[r2SCAN] CuInSiSe4 in #82, using the CuGaSiSe4 cell parameters: mean nearest-neighbor separation = 2.331 Å, mean In-site bond distance (CN = 4) = 2.573 Å
[HSE06+D3] Hf3S5Se in Cm, +1.5% shear strain between [010] and [100]: mean nearest-neighbor separation = 2.537 Å, shortest center-to-vertex distance in the Hf coordination polyhedron = 2.518 Å, d_max from Hf to its first coordination shell = 2.661 Å
[r2SCAN] CaHgCl2 in R-3m, +3.38% shear strain between [0001] and [11-20]: mean nearest-neighbor separation = 3.025 Å, shortest center-to-vertex distance in the Cl coordination polyhedron = 2.738 Å, d_max from Cl to its first coordination shell = 2.740 Å
[r2SCAN] cadmium(II) oxide (CdO) in #131: mean nearest-neighbor separation = 2.219 Å, a-axis length = 3.309 Å, c = 5.913 Å, mean Cd-site bond distance (CN = 4) = 2.219 Å
[r2SCAN] Ta3Ni4 in #139, (100) face, 6.3 Å thick: mean nearest-neighbor separation = 2.472 Å, extent of the slab's atomic coordinates along the surface normal = 4.571 Å, minimum nearest-neighbour distance = 2.446 Å
[HSE06] Rb5AuO2Te in #123, using the Rb5AgO2Te cell parameters: mean nearest-neighbor separation = 2.670 Å, mean Au-site bond distance (CN = 2) = 2.002 Å
[PBEsol] LiCeSn2 in #63, (001) face, 9.0 Å thick: mean nearest-neighbor separation = 2.867 Å, extent of the slab's atomic coordinates along the surface normal = 8.411 Å, minimum nearest-neighbour distance = 2.654 Å
[r2SCAN] SiPd2 in #139, +3.38% shear, axes [100] and [001]: mean nearest-neighbor separation = 2.478 Å, shortest center-to-vertex distance in the Pd coordination polyhedron = 2.478 Å
[r2SCAN] RuAl2 in I4/mmm, +1% uniaxial strain along [001], other dimensions held: mean nearest-neighbor separation = 2.588 Å, shortest center-to-vertex distance in the Al coordination polyhedron = 2.588 Å, d_max from Al to its first coordination shell = 3.121 Å
[HSE06] copper indium sulfide (CuInS2) in #62, (010) face, 9.5 Å thick: mean nearest-neighbor separation = 2.300 Å, extent of the slab's atomic coordinates along the surface normal = 8.285 Å, minimum nearest-neighbour distance = 2.179 Å
[PBEsol] AuCd2AlTe4 in #121, using the AgCd2AlTe4 cell parameters: mean nearest-neighbor separation = 2.701 Å, mean Au-site bond distance (CN = 4) = 2.735 Å
[r2SCAN] tetragonal CsAuBr3 perovskite, ε_biax = -2.4% in the (001) plane, all other strains zero: mean nearest-neighbor separation = 2.747 Å, shortest center-to-vertex distance in the Au coordination polyhedron = 2.462 Å, d_max from Au to its first coordination shell = 2.485 Å
[HSE06+D3] Sn3SiS4Se4 in P2/m, +1.5% biaxial strain in the (100) plane, other dimensions held: mean nearest-neighbor separation = 2.521 Å, shortest center-to-vertex distance in the S coordination polyhedron = 2.314 Å, d_max from S to its first coordination shell = 2.584 Å
[r2SCAN] ordered CaS0.5Se0.5 in #123, using the Sr2SSe cell parameters: mean nearest-neighbor separation = 3.084 Å, mean Ca-site bond distance (CN = 6) = 3.084 Å